Calculated properties

intermetallic HfCu₂Zn in P4/mmm | HSEsol+SOC | unit cell volume (Z = 1) 59.76 Å³ | volume per atom 14.94 Å³
barium holmium nickel oxide (BaHo₂Ni₂O₇) in C2/m | PBE+U | cell volume V (48 atoms) 593.8 Å³ | volume per atom 12.37 Å³
scandium strontium vanadium oxide (ScSr₂VO₆) in P4/mmm | PBEsol+U | conventional cell volume (Z = 1) 123.6 Å³
intermetallic CoNi₈ in I4/mmm | vdW-DF2 | unit cell volume (18 atoms) 211.2 Å³ | volume per atom 11.73 Å³
lanthanum rhodium antimonide (LaRhSb) in Pnma | DFT-r2SCAN | unit cell volume 282.1 Å³ | number of atoms in the cell 12
Sc3CrRu4 in P4/mmm | DFT-r2SCAN | cell volume V 123.6 Å³ | number of formula units Z 1
hafnium zirconium oxide (HfZrO₄) in Pc | DFT-PBEsol | unit-cell volume 138.3 Å³ | number of atoms in the cell 12 | volume per atom 11.52 Å³
Ag₂AlInSe₂Te₂ in P1 | DFT-HSE06 | cell volume V 235.1 Å³ | number of atoms in the cell 8
potassium cesium lithium sulfide (KCsLi₂S₂) in P4mm | AM05 | cell volume V 147.6 Å³ | number of atoms in the cell 6 | volume per atom 24.60 Å³
scandium manganese rhodium phosphide (ScMn₃Rh₃P₄) in P6̄m2 | DFT-PBEsol | unit-cell volume 138.4 Å³ | number of atoms in the cell 11
AgFO₄SZn in C2/c | r2SCAN+D3(BJ)-ATM | cell volume V (32 atoms) 382.5 Å³
L12 Ag₃Au in Pm3̄m | PET-OMAD-S (machine-learned potential) | conventional cell volume 66.59 Å³ | number of formula units Z 1
palladium gold silicide (PdAuSi) in F4̄3m | DFT-r2SCAN | volume of the unit cell (Z = 4) 198.1 Å³ | volume per atom 16.51 Å³
Ag2Nb3AsS6 in Amm2 | DFT-r2SCAN | volume of the unit cell (24 atoms) 462.0 Å³
GeSi₁₃ in R3m | MACE-MPA-0 (machine-learned potential) | unit cell volume (hexagonal axes, Z = 3) 865.8 Å³
LiZrPdAl in F-43m | PET-MAD-S 1.6+D3(BJ) (machine-learned potential) | conventional cell volume 250.2 Å³ | number of atoms in the cell 16 | volume per atom 15.64 Å³